DFT results

DFT (r2SCAN) predicts that AlCr3VS8 (R3m) (at 600 K) has a lattice contribution to the thermal conductivity parallel to a of 4.1 W m-1 K-1, a lattice thermal conductivity along [010] of 4.1 W m-1 K-1 and a c-axis phonon thermal conductivity k_ph of 3.5 W m-1 K-1.
r²SCAN+rVV10 gives Ba2S6TiU (No. 12) a volume of 25 Å³ per atom.
r²SCAN+U predicts that As2NiO7Zn (No. 14) has a pressure coefficient of the band gap dE_g/dP of 21.7 meV/GPa, a calculated bandgap volume deformation potential α_V of -2.35 eV, a calculated dE_g^dir/d ln V of -3.00 eV, a logarithmic derivative of the magnetic moment with respect to volume of 0.01 and a bulk modulus B of 108 GPa.
r²SCAN+U predicts that CaF6FeSn (No. 102) has a per-atom electron population of the occupied Fe(3d) states of 6.1, a DOS-weighted average of E − E_VBM over occupied Fe 3d states of -3.25 eV, a per-atom electron population of the occupied Sn(5s) states of 1.8, a DOS-weighted average of E − E_VBM over occupied Sn 5s states of -4.03 eV, a per-atom electron population of the occupied Sn(5p) states of 0.7 and a DOS-weighted average of E − E_VBM over occupied Sn 5p states of -5.42 eV.
DSH predicts that CdS3Zn2 (No. 119) (+3% biaxial strain parallel to (001), zero out-of-plane strain) has a calculated band gap of 3.0 eV.
r²SCAN+rVV10 predicts that the (10-11) surface plane of GeInTe2 (No. 166) (top layer Te, then Ge) has a vacuum work function of 4.9 eV.
r²SCAN+rVV10 gives Mn2NiSe5 (No. 63) an electronic density of states at the Fermi level N(E_F) of 0.31 per eV per atom.
r²SCAN+rVV10 gives Cl6LiPbY (No. 163) an avg. Bader charge (Li) of 0.91 e, an avg. Bader charge (Pb) of 1.39 e, an avg. Bader charge (Y) of 2.19 e and an avg. Bader charge (Cl) of -0.75 e.
DD-RSH-CAM gives Ni_Ga in AgGaSeTe (No. 9) an ε(−1/0) − E_v of 0.04 eV and an E_c − ε(−1/0) of 1.60 eV.
r²SCAN shifted to the HSE06 gap gives O9P2Sr2Ti (No. 9) a direct absorption onset at α = 1 μm⁻¹ of 4.55 eV, a calculated onset–gap separation (E_onset − E_gap) of 0.02 eV, a direct absorption onset at α = 10 μm⁻¹ of 4.88 eV, a coefficient of direct absorption for 589 nm light of 0.00 per μm and an ideal solar cell efficiency for a 0.5 μm thick absorber with direct absorption only of 0.0 %.
DFT (r2SCAN) gives IrSiY (No. 14) an intraband plasma frequency of 1.64 eV, an RMS Fermi velocity of 2.61 ×10⁵ m/s, a ρ_0λ product of 51.9 ×10⁻¹⁶ Ω m², a smallest principal plasma frequency of 1.53 eV, a maximum plasma energy ħω_p of 1.73 eV and a ρ_0λ along the best axis of 48.4 ×10⁻¹⁶ Ω m².
DFT (r2SCAN) gives Au3La2RhSn4 (No. 115) an interband ε_2 at 3 eV of 12 and an interband ε_2 at 5 eV of 7.6.
hybrid DFT (HSE06) predicts that Mg4Nb2O9 (P-3c1) has a calculated smallest direct gap of 5.00 eV, a calculated energy gap including spin-orbit interaction of 4.99 eV, a ρ of 4.37 g/cc and an energy above the convex hull of competing phases of 69 meV per atom.
DFT (r2SCAN) gives Nb2Ru7 (No. 12) a ρ of 11.06 g/cc, an average nearest-neighbor distance of 2.521 Å, a cell length a of 4.681 Å, a lattice parameter b of 9.085 Å, a c-axis length of 6.728 Å and a lattice angle β of the conventional cell of 110.3 °.
r²SCAN+rVV10 gives Hf2InTe4 (No. 10) (remark: metallic, and in good metals electrons carry most of the heat) a bulk/shear modulus ratio of 1.29, a P-wave velocity V_P of 2.81 km s⁻¹, a shear wave velocity of 1.74 km s⁻¹, a Debye-averaged speed of sound of 1.92 km s⁻¹, a Debye temperature θ_D of 180 K and a minimal lattice thermal conductivity (k_min) of 0.35 W m-1 K-1.
DFT (r2SCAN) gives Ag3Br2F6P (No. 12) a single-crystal elastic constant C46 of 0.9 GPa.
r²SCAN+rVV10 predicts that Br5ClK6 (No. 12) has a per-atom electron population of the occupied K(3p) states of 6.0, a DOS-weighted average of E − E_VBM over occupied K 3p states of -11.38 eV, a per-atom electron population of the occupied Br(4p) states of 5.8, a DOS-weighted average of E − E_VBM over occupied Br 4p states of -0.47 eV, a per-atom electron population of the occupied Cl(3p) states of 5.8 and a DOS-weighted average of E − E_VBM over occupied Cl 3p states of -0.90 eV.
r²SCAN with HSE06 band edges gives S vacancy in CuGePS (R3m) (in the growth that favours it most) (remark: further charges may be stable) a formation energy (E_F = E_g/2) of 0.76 eV.
DFT (r2SCAN) gives Cu2S2SeSi (No. 44) a pressure coefficient of the band gap dE_g/dP of 18.6 meV/GPa, a calculated bandgap volume deformation potential α_V of -1.52 eV, a calculated dE_g^dir/d ln V of -1.43 eV and a bulk modulus B of 81.9 GPa.
r²SCAN shifted to the HSE06 gap gives F8SbY (No. 11) a refractive index n for 589 nm light polarised almost normal to the a–b plane of 1.48, a 589 nm refractive index along an indicatrix axis inclined at 3° to a of 1.50 and an index of refraction for b-polarized light (589 nm) of 1.51.
DFT (r2SCAN) predicts that Sr2TlInI6 (R3) has a calculated widest band gap in the vicinity of the Fermi level of 3.594 eV and a calculated highest occupied to lowest unoccupied eigenvalue gap of 3.594 eV.
DFT-PBEsol predicts that Pd4S (No. 114) (+3.6% axial strain along [100] at fixed cross-section) (remark: without LO-TO splitting) has a highest optical phonon frequency at Γ of 307 1/cm.
r²SCAN+rVV10 gives I4NaTe (No. 119) a L* value of 76, a redness (a*) of -2, a CIELAB b* of 10 and a CIELAB chroma C* of 10.
DFT (r2SCAN) gives B2Ca2O6Zn (No. 12) a Ca-site V_zz of -0.68 ×10²¹ V/m², a quadrupole asymmetry parameter for calcium of 0.85, a Ca NQCC (absolute value) of 0.667 MHz, a max. NQR freq. (Ca) of 0.132 MHz, a Zn-site V_zz of 4.95 ×10²¹ V/m² and a quadrupole asymmetry parameter for zinc of 0.54.